First-principles data

At the DFT-r2SCAN level, Rb$_2$Al$_2$Sb$_2$O$_7$ (space group P$\bar{3}$m1) (absolute temperature 300 K) shows a size of cubic forces relative to harmonic forces in per cent for classical thermal motion of 17, a 4ph percentage of the scattering rate of heat-carrying modes of 15 and a percent of lattice heat conduction due to interband phonon tunneling of 7.
At the r2SCAN+U level, Cu$_6$FeO$_8$ (copper iron oxide) (space group Fm$\bar{3}$m) shows a ΔH$_f$ of -0.9 eV per atom.
According to r2SCAN+rVV10 shifted to the HSE06 gap, C24H14F12N4O8Rh2 (space group P-1) has a n$_∞$ of 2.09, a high-frequency dielectric constant of 4.39, a long-wavelength birefringence of 1.240, a Δn(589 nm) of 1.902 and a direct absorption onset at α = 1 μm⁻¹ of 1.46 eV.
According to the study of doping limits (r2SCAN+rVV10, against HSE06's band edges), Zn$_3$BeSe$_4$ (zinc beryllium selenide) (space group P$\bar{4}$3m) has an upper limit of the Fermi level under n-type doping, measured down from the CBM of 0.51 eV.